Task: estimate the r²SCAN+rVV10 with HSE06 band edges result for Tb replacing Rb (Tb(Rb)) in monoclinic Br₉RbTi₂ [P2/c] (remark: further charges may be stable).
Answer: unpaired electrons outside 4f shells (charge +2) 0.00, unpaired electrons outside 4f shells (charge +1) 1 and unpaired electrons outside 4f shells (charge 0) 0.00